SrOs2RhIrB4 (P2) by DFT-r2SCAN -> volume of the unit cell (18 atoms) 231.5 Å³